Within r²SCAN, α-quartz silica is found to have a net magnetic moment of 0.00 μB/formula unit.
Li2Cr3BiO8 [R-3m] was studied in PBE+U, where its net magnetic moment equals 0.00 μB/formula unit.
Within AM05+SOC, orthorhombic MnWB₄ [No. 71] (remark: another spin order may be lower) is found to have a net magnetic moment of 2.85 μB/formula unit.
Within r²SCAN, tetragonal MnIr₈ [No. 139] is found to have a net magnetic moment of 1.20 μB/formula unit.
Within GGA-PBEsol, orthorhombic BaCu₂O₂ [No. 21] is found to have a net magnetic moment of 0.00 μB/formula unit.
tetragonal Mg₇NiO₈ [No. 123] was studied in r²SCAN+U, where its net magnetic moment equals 0.00 μB/formula unit.
AgNi2SeO6 [P1] was studied in r²SCAN+U (remark: the magnetic order is undecided), where its net magnetic moment equals 1.0 μB/formula unit.
tetragonal Cs₃MnO₄ [No. 121] was studied in PBEsol+SOC, where its net magnetic moment equals 2.00 μB/formula unit.
monoclinic Cs₂NaFe₂S₄ [No. 5] was studied in r²SCAN, where its net magnetic moment equals 0.00 μB/formula unit.
Within r²SCAN+rVV10, trigonal AgScTe₂ [No. 164] is found to have a net magnetic moment of 0.00 μB/formula unit.
monoclinic BiSe₄S [No. 10] was studied in rev-vdW-DF2, where its net magnetic moment equals 0.00 μB/formula unit.
Within r²SCAN, Sc3Mn2IrGe3 [Amm2] (remark: other calculations of this phase find no net moment) is found to have a net magnetic moment of 6.86 μB/formula unit.